Ba$_2$BiScS$_5$ [Cmc2$_1$] by HSE06 → theoretical smallest valence-to-conduction band separation at the same k-point 1.62 eV, theoretical E$_g$ (with SOC) 1.42 eV, theoretical minimum vertical band gap in the presence of SOC 1.43 eV
K$_2$MgZrSe$_4$ [P2/m] by r2SCAN+rVV10 → theoretical smallest valence-to-conduction band separation at the same k-point 1.12 eV
Rb$_3$Pr$_2$YSe$_6$ [C2/m] by HSE06 (remark: 4f levels left out) → theoretical smallest valence-to-conduction band separation at the same k-point 3.08 eV
cadmium sulfite-II [P2$_1$/c] by r2SCAN → theoretical smallest valence-to-conduction band separation at the same k-point 3.95 eV